First-principles data

Crystal, Symmetry, System, measured, Method, Remark, Result
FeCo2Ni, I4/mmm, -, -, GGA-PBEsol, -, volume 10.6 Å³/atom
C3H6N2O2S, P21/c, -, -, r2SCAN+rVV10, -, conduction-band density-of-states effective mass 2.6 m_0; effective density of states in the conduction band at 300 K 1.1e+20 per cm³; energy separation to the next conduction band 0.02 eV; mh* 7.2 m_0; mdh* 8.2 m_0; effective density of states in the valence band at 300 K 5.9e+20 per cm³
Ba2SrFeO6, "Fm-3m, no. 225", -, -, r2SCAN+U, -, elastic constant C11 216 GPa; elastic constant C12 56.7 GPa; elastic constant C44 28.8 GPa
Ac2ScInS6, P21/c, -, -, r²SCAN, -, E_above_hull 3 meV/atom; cohesive energy (E_coh) 5.16 eV/atom; ρ 5.50 g/cm³; DFT+SOC formation energy -2.037 eV/atom
Cs2CdF4, "I4/mmm, no. 139", -, -, r²SCAN, -, conduction-band density-of-states effective mass 0.49 m_0; effective density of states in the conduction band at 300 K 8.7e+18 per cm³; energy separation to the next conduction band 2.18 eV; mh* 2.5 m_0; mdh* 7.1 m_0; effective density of states in the valence band at 300 K 4.7e+20 per cm³
Na3Zn2SbO6, "C2/m, no. 12", -, -, r2SCAN shifted to the HSE06 gap, -, direct absorption onset at α = 1 μm⁻¹ 4.94 eV; calculated energy difference ΔE (absorption onset minus band gap) 0.95 eV; direct absorption onset at α = 10 μm⁻¹ 5.36 eV; α_dir(589 nm) 0.00 per μm; η_max of an ideal 0.5 μm thick solar cell (direct transitions only) 0.0 %
Mg2Pt3Zn3, Amm2, -, -, GGA-PBEsol, without LO-TO splitting, highest phonon wavenumber at q = 0 (without LO–TO splitting) 347 cm⁻¹
CrMnNi2, I-4m2, -, -, r²SCAN, -, average interband contribution to Im(ε) in the 800–2500 nm range 32
NaCa4(BO3)3, "Ama2, no. 40", -, -, r²SCAN, -, electron Fröhlich parameter αe 3.50; polaronic binding energy of a conduction electron 191 meV; electron polaron effective mass 1.2 m_0; effective LO phonon energy ħω_LO 52 meV
La6P3TeSe2, "C2/m, no. 12", -, -, r2SCAN+rVV10, "metallic, and in good metals electrons carry most of the heat", Pugh's ratio B/G 1.78; longitudinal sound velocity 4.70 km s⁻¹; transverse elastic wave velocity vt 2.66 km s⁻¹; average sound velocity 2.96 km s⁻¹; Debye temperature 288 K; minimum lattice thermal conductivity 0.59 W/(m K)
thortveitite-type cadmium pyroarsenate, -, -, -, r²SCAN, -, magnetic moment 0.00 μB per atom
amorphous 53.9ZnO-33.7MgO-6.7In2O3-5.6Ga2O3 (mol%), -, -, -, r2SCAN+rVV10, a learned potential made the glass, mass density 4.99 g/cm³
Mn5Al8, "R3m, no. 160", "nickel substitutional on manganese (Ni_{Mn}) (next to 8 Al and 4 Mn), 1 in 10", -, r²SCAN, -, "near-Fermi-level density of states (DOS, window half-width ≈ 0.4 eV) 0.459 states/eV per atom; spin polarization around the Fermi energy -23.31 %; net spin magnetisation per cell 25.88 Bohr magnetons; maximum local spin moment 3.406 Bohr magnetons"
LiCu3, Pm-3m, -, -, WC, -, "near-Fermi-level density of states (DOS, window half-width ≈ 0.2 eV) 0.346 states/eV per atom"
silicon nitride, "P6_3/m, no. 176", "interstitial zinc (Zn_{i}) diffusion, β-phase, charge state +2", -, HSE, "The lowest form's or the saddle's largest moves, in the smaller cell and then in HSE06, add up to over 0.8 Å, so HSE06's value is less sure", migration energy (Em) parallel to [0 0 1] 0.04 eV
LaMgPd2Zn2, "P-3m1, no. 164", -, -, r²SCAN, -, elastic constant C11 147 GPa; elastic constant C12 87.7 GPa; elastic constant C13 51.0 GPa; elastic constant C33 119 GPa; elastic constant C44 26.6 GPa; elastic constant C14 3.6 GPa
cadmium germanium phosphide chalcopyrite, -, -, linear thermal expansion coefficient = 3.2 10⁻⁶/K (300 K), r²SCAN, -, mean linear thermal expansion coefficient at 300 K within the full quasi-harmonic approximation (r2SCAN) 6.1 ppm/°C; fraction of the positive contribution to thermal expansion canceled by modes with negative Grüneisen parameters at 300 K (r2SCAN) 4 %
TiVB2, Amm2, -, -, r²SCAN, -, bare intraband plasma frequency ħω_p 4.49 eV; lowest bare plasma energy over all polarisations 3.60 eV; lowest volume plasmon energy Ep 9.98 eV; opaque-surface solar absorptance α_sol 47 %; daylight transmission at 10 nm thickness 25 %; spectral width of the hyperbolic regime 0.00 eV
Ba2UCoS6, "Fm-3m, no. 225", -, -, AM05, doubtful: it includes the strain energy of another functional's geometry, E_form -1.33 eV/atom
CaCoTa2N4, "Cmcm, no. 63", -, -, r²SCAN, -, Ca 3d contribution to N(EF) in states per eV per Ca atom 0.015; Co 3d contribution to N(EF) in states per eV per Co atom 0.18; Ta 5d contribution to N(EF) in states per eV per Ta atom 0.066; N 2p contribution to N(EF) in states per eV per N atom 0.024
Mg2Co5InB2, "P4/mbm, no. 127", -, -, r²SCAN, -, per-atom electron population of the occupied B(2p) states 2.8; occupied B 2p band center relative to the Fermi level -4.05 eV
Co4AlGe, "Pmc2_1, no. 26", -, -, r²SCAN, -, average net Bader charge per Co atom -0.47 e; average net Bader charge per Al atom 1.96 e; average net Bader charge per Ge atom -0.08 e
InAl3AsSb3, "Cm, no. 8", -, -, r²SCAN, -, lowest zone-centre optic mode frequency (negative when imaginary) 42.37 cm⁻¹
Ta2CoRu5, "I4/mmm, no. 139", -, -, HSE, -, "near-Fermi-level density of states (DOS, window half-width ≈ 0.2 eV) 0.847 states/eV per atom"
ScAl2Ga2N5, I-4m2, -0.5% biaxial strain in the (001) plane, -, MACE-MPA-0+D3(BJ) (machine-learned potential), -, E_strained − E_unstrained 0.356 meV/atom; mean in-plane stress σ∥ (positive = tensile) -0.991 GPa
BaV3O8, P21/m, -, -, PBEsol+DMFT at 600 K, -, "spectral weight on magnetic ions normalised to the total at the poorer edge of the DMFT energy gap, assigned 0 if there is no gap or a broad band sets it 44 %"
Pd4Cd3Al, "I4/mmm, no. 139", -, -, N12, doubtful: it relaxed to a cell whose proportions differ from the given one's by over 8%, volume 16.3 Å³/atom
In(O2)F4, "C2/m, no. 12", -, -, r2SCAN+rVV10 shifted to the HSE06 gap, -, refractive index at 589 nm in a direction 21° from the a axis 1.63; nb(589 nm) 2.05; refractive index at 589 nm at 28° to the c axis 2.79
Ba4YPt3O12, "C2/m, no. 12", -, -, r²SCAN, -, per-atom electron population of the occupied Ba(5p) states 5.9; occupied Ba 5p band center relative to the Fermi level -11.55 eV; per-atom electron population of the occupied Y(4d) states 1.4; occupied Y 4d band center relative to the Fermi level -3.18 eV; per-atom electron population of the occupied Pt(5d) states 7.5; occupied Pt 5d band center relative to the Fermi level -4.04 eV
Pu3PbH, "Pm-3m, no. 221", -, -, r²SCAN, -, imaginary part of the dielectric constant due to interband transitions at 0.5 eV 21; imaginary part of the dielectric constant due to interband transitions at 0.75 eV 20; imaginary part of the dielectric constant due to interband transitions at 1 eV 27; imaginary part of the dielectric constant due to interband transitions at 1.25 eV 29; imaginary part of the dielectric constant due to interband transitions at 1.5 eV 22; imaginary part of the dielectric constant due to interband transitions at 2 eV 23
NaMnSeS, "Pmmn, no. 59", -, -, r²SCAN, -, calculated E_gap 0.37 eV
ThSc2Co9, R-3m, (0001) surface, -, r²SCAN, -, surface formation energy 2.09 J m-2